r²SCAN+U run on NiRbAsO4 (R-3) finished: unit cell volume (hexagonal axes, 42 atoms) = 648.9 Å³
PBEsol run on ordered Hg0.5Zn0.5Se0.5Te0.5 (P3m1) finished: unit cell volume (4 atoms) = 112.9 Å³, volume per atom = 28.24 Å³
MACE-MPA-0 (machine-learned potential) run on Ni2Al (Cmc21) finished: unit cell volume = 143.9 Å³, number of atoms in the cell = 12, volume per atom = 11.99 Å³
SG4 run on TiZr5C3 (R3) finished: unit cell volume (hexagonal axes, 27 atoms) = 440.1 Å³
PBEsol run on WCu7 (Fm-3m) finished: unit cell volume (Z = 4) = 388.0 Å³, volume per atom = 12.12 Å³
MACE-MPA-0 (machine-learned potential) run on Bi2InLa (P6/mmm) finished: unit cell volume (24 atoms) = 800.5 Å³, volume per atom = 33.35 Å³
r2SCAN run on MgLa4Si3O13 (P63) finished: unit cell volume (Z = 2) = 553.6 Å³
r2SCAN run on Ru2Nb3TaSi4 (Cm) finished: unit cell volume = 299.2 Å³, number of formula units Z = 2
PBEsol run on Ti2CdSi (Imma) finished: unit cell volume (32 atoms) = 509.2 Å³
Stillinger-Weber (force field) run on HgZnTe2 (R3m) finished: unit cell volume (hexagonal axes) = 741.3 Å³, number of formula units Z = 6, volume per atom = 30.89 Å³
r2SCAN run on PtNi2Mn (P4/mmm) finished: unit cell volume (4 atoms) = 50.20 Å³
r2SCAN run on KCoAu3C6N6 (P312) (remark: doubtful: the run may have ended in a false, metastable or unconverged electronic or spin state) finished: unit cell volume = 300.8 Å³, number of formula units Z = 1
SCAN run on Sr2Pd (I4/mcm) finished: unit cell volume = 399.8 Å³, number of atoms in the cell = 12
r2SCAN run on PbFe7 (I4/mmm) finished: unit cell volume (Z = 2) = 211.3 Å³
PET-OMAD-S (machine-learned potential) run on Ag2CdGeS2Se2 (Fmm2) finished: unit cell volume (32 atoms) = 765.3 Å³
MACE-MPA-0 (machine-learned potential) run on ordered CdS0.5Se0.5 (P3m1) finished: unit cell volume (4 atoms) = 113.0 Å³, volume per atom = 28.24 Å³